DFT results

We ran PBEsol on K<sub>2</sub>GeAs<sub>2</sub> (space group Ibam) and found that its cell volume (Z = 4) is 603.5 Å³.

When MoMnP2 (space group P-3m1) is calculated with LDA, the volume of the conventional unit cell is 51.50 Å³ and the number of formula units Z is 1.

We ran r2SCAN+SOC on ScTi3Ag4 (space group I4mm) and found that its cell volume V is 281.2 Å³ and its number of atoms in the cell is 16.

We ran r²SCAN on Ni<sub>6</sub>Sc<sub>2</sub>B (space group R-3m) and found that its volume of the unit cell (hexagonal axes, 27 atoms) is 317.5 Å³.

When ThSi2-type yttrium disilicide (space group I4<sub>1</sub>/amd) is calculated with r²SCAN, the unit cell volume (Z = 4) is 230.2 Å³.

When Sn<sub>3</sub>NiLa<sub>2</sub> (space group Pmm2) is calculated with HSE06, the volume of the conventional unit cell (6 atoms) is 161.0 Å³.

When GaAl<sub>2</sub>In<sub>3</sub>Cu<sub>6</sub>O<sub>12</sub> (space group P-31m) is calculated with PBE, the unit cell volume is 296.3 Å³ and the number of formula units Z is 1.

When SnCuAgTe<sub>3</sub> (space group P2<sub>1</sub>/m) is calculated with r2SCAN+rVV10, the conventional cell volume (12 atoms) is 312.5 Å³ and the volume per atom is 26.04 Å³.

We ran PBE on Sn<sub>6</sub>Co<sub>2</sub>Fe<sub>4</sub>Y (space group Immm) and found that its unit cell volume is 448.8 Å³ and its number of atoms in the cell is 26.

When silver tungstate (space group Fd-3m) is calculated with PBEsol, the conventional cell volume is 796.3 Å³, the number of formula units Z is 8 and the volume per atom is 14.22 Å³.

We ran HSE06 on GaNa<sub>2</sub>F<sub>5</sub> (space group P4/mmm) and found that its unit cell volume is 118.5 Å³ and its number of atoms in the cell is 8.

When Zr<sub>2</sub>Rh (space group I4/mcm) is calculated with PBEsol, the volume of the conventional unit cell (Z = 4) is 230.4 Å³.

When L12 Fe3Pt (space group Pm-3m) is calculated with r²SCAN, the cell volume V (4 atoms) is 52.56 Å³.

We ran PBEsol on α-silicon nitride (space group P31c) and found that its cell volume (Z = 4) is 294.6 Å³ and its volume per atom is 10.52 Å³.

We ran r²SCAN on orthorhombic AlPdY and found that its cell volume (12 atoms) is 237.7 Å³.

We ran PBEsol on Al<sub>2</sub>NbCu (space group P4/mmm) and found that its conventional cell volume (Z = 1) is 58.43 Å³.

When Ni<sub>4</sub>Sc<sub>8</sub>Zn<sub>3</sub>Li (space group I4/mmm) is calculated with GAM, the cell volume is 578.5 Å³, the number of atoms in the cell is 32 and the volume per atom is 18.08 Å³.

When Zn2PoO3Br2 (space group Pccn) is calculated with r2SCAN+rVV10, the unit cell volume is 1263 Å³ and the number of formula units Z is 8.

We ran HSE12s on Cd3HgSe4 (space group R3m) and found that its volume of the conventional unit cell (hexagonal axes) is 696.5 Å³ and its number of formula units Z is 3.

We ran PBE on B2 LuMg (space group Pm-3m) and found that its cell volume is 51.70 Å³ and its number of formula units Z is 1.

We ran PBEsol on RhPt4Au4 (space group I4/mmm) and found that its volume of the conventional unit cell is 282.6 Å³ and its number of atoms in the cell is 18.

We ran mBEEF on Pb6HgSe7 (space group I4/mmm) and found that its unit cell volume is 812.2 Å³ and its number of atoms in the cell is 28.

We ran SevenNet-0 (machine-learned potential) on Ni2Pt2GeSi3 (space group Pm) and found that its cell volume V (8 atoms) is 113.0 Å³.

We ran PET-OMAD-S (machine-learned potential) on AuYSi (space group P6<sub>3</sub>mc) and found that its cell volume (6 atoms) is 120.6 Å³.